Compound & Symmetry & Method & Remark & Result \\
\hline
Ag1 F6 Ni2 & P2$_{1}$/c & r²SCAN & - & volume of the conventional unit cell (Z = 2) 217.6 Å³; volume per atom 12.09 Å³ \\
Ge1 N4 O2 Si3 & P1 & MACE-MPA-0 (machine-learned potential) & - & cell volume 126.7 Å³; number of formula units Z 1 \\
Ca2 La1 S3 & P$\bar{3}$m1 & MS-PBEl & - & volume of the conventional unit cell 146.7 Å³; number of formula units Z 1; volume per atom 24.45 Å³ \\
Cr1 Hf1 N3 Ta1 & C2/m & HISS & doubtful & cell volume V 252.4 Å³; number of atoms in the cell 24 \\
Mg2AlNb6C3 & Cm & HSE03 & - & unit cell volume (24 atoms) 366.6 Å³; volume per atom 15.27 Å³ \\
Zn$_{2}$SiO$_{4}$ phase III & - & r²SCAN+D4 & - & volume of the unit cell 342.3 Å³; number of formula units Z 4; volume per atom 12.22 Å³ \\
Au1 Cu2 In4 & P$\bar{1}$ & r²SCAN & - & cell volume V (Z = 1) 140.4 Å³ \\
As4 Ca3 Cd2 Cu2 & P$\bar{3}$m1 & HISS & - & conventional cell volume (11 atoms) 240.2 Å³ \\
Ba2 Ca1 Cu2 O8 Tl2 & I4/mmm & PBE0 & - & conventional cell volume 447.6 Å³; number of atoms in the cell 30 \\
Bi2 Cl4 S1 & P2$_{1}$/m & r²SCAN+rVV10 & - & volume of the conventional unit cell 354.5 Å³; number of atoms in the cell 14 \\
Nb1 Si1 Ti2 & P4/mmm & r²SCAN & - & unit cell volume (4 atoms) 62.80 Å³; volume per atom 15.70 Å³ \\
ScNbB4 & Immm & r²SCAN & - & cell volume (Z = 2) 113.5 Å³ \\
As1 B2 In2 N3 & Pmm2 & r²SCAN+rVV10 & - & cell volume (8 atoms) 106.1 Å³; volume per atom 13.26 Å³ \\
ordered Ge$_{0.75}$Si$_{0.25}$ & Pmma & PBEsol & - & unit cell volume (8 atoms) 175.9 Å³ \\
B2 TiZn & Pm$\bar{3}$m & WC & - & cell volume (2 atoms) 29.73 Å³; volume per atom 14.87 Å³ \\
Mo1 Se4 Sn1 & Imma & r²SCAN & - & cell volume V (Z = 4) 618.7 Å³; volume per atom 25.78 Å³ \\